First-principles data

| Crystal | Symmetry | Case | Functional | Result |
|---|---|---|---|---|
| Au₂Ir₂Mg₇ | P-1 | recoil-free γ-ray resonance absorption by iridium-193 | r2SCAN | Ir isomer shift relative to Ir metal 0.92 mm/s |
| IrTl₃Cl₆ | P2₁/c | recoil-free γ-ray resonance absorption by iridium-193 | r²SCAN+rVV10 | Ir isomer shift relative to Ir metal -2.00 mm/s |
| IrAlSr₂O₆ | Fm-3m | recoil-free γ-ray resonance absorption by iridium-193 | r2SCAN | Ir isomer shift relative to Ir metal -0.32 mm/s |
| Ba2Sr6IrPt | Fm-3m | 193Ir Mössbauer spectrum | r2SCAN | Ir isomer shift relative to Ir metal 2.47 mm/s; Ir quadrupole splitting 0.00 mm/s |
| CaIrTeO6 | P-31c | 193Ir Mössbauer spectrum | r2SCAN | Ir isomer shift relative to Ir metal -0.93 mm/s |
| IrInCu₂O₆ | C2/c | recoil-free γ-ray resonance absorption by iridium-193 | r2SCAN | Ir isomer shift relative to Ir metal 0.04 mm/s |
| Al₉Ir₂Sr | P6/mmm | recoil-free γ-ray resonance absorption by iridium-193 | r2SCAN | Ir isomer shift relative to Ir metal 0.99 mm/s |
| Ir₂Y₃Ge₄ | C2/m | recoil-free γ-ray resonance absorption by iridium-193 | r2SCAN | Ir isomer shift relative to Ir metal 0.12 mm/s |
| In₃IrLa₃Ge₂ | P-62m | recoil-free γ-ray resonance absorption by iridium-193 | r2SCAN | Ir isomer shift relative to Ir metal 0.15 mm/s |
| MgIrAs | Pnma | 193Ir Mössbauer spectrum | r2SCAN | Ir isomer shift relative to Ir metal -0.62 mm/s |
| Cs2Cu2IrO6 | R-3m | 193Ir Mössbauer spectrum | r2SCAN | Ir isomer shift relative to Ir metal 0.93 mm/s |
| Sn₄IrLi | I4/mcm | recoil-free γ-ray resonance absorption by iridium-193 | r2SCAN | Ir isomer shift relative to Ir metal -0.72 mm/s |